Computed values

Q: What does r2SCAN+rVV10 give for PdK2P2 (space group Cmcm)?
A: The cell volume V (Z = 4) is 479.6 Å³ and the volume per atom is 23.98 Å³.

Task: estimate the r2SCAN result for GdFeO3-type TiLaO3.
Answer: cell volume V 248.8 Å³ and number of formula units Z 4

Task: estimate the rigid-ion Morse (force field) result for TiSiO4 (space group P21/c).
Answer: cell volume V 112.5 Å³, number of formula units Z 2 and volume per atom 9.379 Å³

Task: estimate the MACE-MPA-0 (machine-learned potential) result for Zn3MgCa4 (space group I4/mmm).
Answer: cell volume V 846.9 Å³ and number of formula units Z 4

Task: estimate the r2SCAN+D3 result for VCsO3 (space group Pbcm).
Answer: cell volume V 378.6 Å³ and number of atoms in the cell 20

Task: estimate the vdW-DF-cx result for FeSi-type RuGe.
Answer: cell volume V (8 atoms) 113.2 Å³ and volume per atom 14.15 Å³

Task: estimate the SevenNet-l3i5 (machine-learned potential) result for Pb3HfTi2Se9 (space group Cmmm).
Answer: cell volume V 808.9 Å³ and number of formula units Z 2

Q: What does r2SCAN give for Na2CeBiS4 (space group P2/m)?
A: The cell volume V is 195.2 Å³ and the number of atoms in the cell is 8.

Task: estimate the r2SCAN result for BiPdCs2As (space group P2_1/m).
Answer: cell volume V 379.1 Å³ and number of atoms in the cell 10

Task: estimate the PBE result for SnAu2BaSe4 (space group I222).
Answer: cell volume V 490.1 Å³ and number of atoms in the cell 16

Q: What does PBEsol give for GaInAsSb (space group P3m1)?
A: The cell volume V (4 atoms) is 113.6 Å³ and the volume per atom is 28.40 Å³.

Q: What does r2SCAN give for In2FeSi (space group Cm)?
A: The cell volume V is 1204 Å³, the number of formula units Z is 16 and the volume per atom is 18.81 Å³.

Q: What does MACE-MPA-0 (machine-learned potential) give for TiZrH4 (space group C2/m) (remark: doubtful)?
A: The cell volume V is 100.2 Å³, the number of formula units Z is 2 and the volume per atom is 8.347 Å³.

Task: estimate the PBEsol result for In3Hg2Li3Se6S2 (space group P1).
Answer: cell volume V (16 atoms) 409.9 Å³

Q: What does PET-OMat-S (machine-learned potential) give for Co10TiCa (space group P6/mmm)?
A: The cell volume V is 157.4 Å³, the number of formula units Z is 1 and the volume per atom is 13.12 Å³.

Q: What does r2SCAN give for Pb3ZnS2Se2 (space group Pmm2)?
A: The cell volume V is 211.1 Å³ and the number of atoms in the cell is 8.

Task: estimate the HSE06 result for V8Hf3BaO24 (space group P-1).
Answer: cell volume V (36 atoms) 515.5 Å³

Q: What does r2SCAN give for HfNbSi2As2 (space group P4mm)?
A: The cell volume V (Z = 1) is 101.4 Å³.

Q: What does r2SCAN give for FeTaSi (space group P-62m)?
A: The cell volume V (9 atoms) is 122.6 Å³.

Task: estimate the SOGGA result for In7GaN5As3 (space group P3m1).
Answer: cell volume V (Z = 1) 301.5 Å³

Q: What does r2SCAN+U+rVV10 give for TiGe6NbMoF24 (space group C2/c)?
A: The cell volume V is 1971 Å³ and the number of atoms in the cell is 132.

Q: What does PBEsol give for SnCdP2 (space group R3m)?
A: The cell volume V (hexagonal axes) is 302.3 Å³, the number of formula units Z is 3 and the volume per atom is 25.19 Å³.

Task: estimate the r2SCAN result for Sr2ZnIrO6 (space group P21/c).
Answer: cell volume V (20 atoms) 248.0 Å³

Q: What does PBEsol give for RuW2Ta3 (space group P3m1)?
A: The cell volume V is 96.87 Å³ and the number of atoms in the cell is 6.

Q: What does HSE03 give for Mo2Ge (space group P-3m1)?
A: The cell volume V is 45.40 Å³ and the number of atoms in the cell is 3.

Q: What does r2SCAN give for Sr2FeRuO6 (space group C2/m)?
A: The cell volume V is 240.8 Å³, the number of formula units Z is 2 and the volume per atom is 12.04 Å³.

Task: estimate the r2SCAN+rVV10 result for RaLiI3 (space group Pm-3m).
Answer: cell volume V 179.5 Å³ and number of formula units Z 1

Task: estimate the GFN1-xTB (tight binding) result for HfSi3C2Ge2 (space group Pm).
Answer: cell volume V 134.6 Å³ and number of atoms in the cell 8

Q: What does BEEF-vdW give for Mg3SrO4 (space group Cmmm)?
A: The cell volume V (16 atoms) is 189.0 Å³.

Q: What does non-SCC DFTB (tight binding) give for orthorhombic tridymite (SiO2) (space group C222_1)?
A: The cell volume V (24 atoms) is 333.8 Å³.

Q: What does MS-B86bl give for AgNaRaSiS4 (space group C2)?
A: The cell volume V (16 atoms) is 403.2 Å³.

Q: What does PET-OMAD-S (machine-learned potential) give for Sc3Mg5 (space group Cmmm)?
A: The cell volume V is 360.0 Å³ and the number of formula units Z is 2.